Calculated properties

Formula, Symmetry, Functional, Interband ε2 (3 eV), Interband ε2 (5 eV)
TiMoC2, R-3m, r²SCAN, 22, 12
Zr2RhGa3, Cm, r²SCAN, 17, 10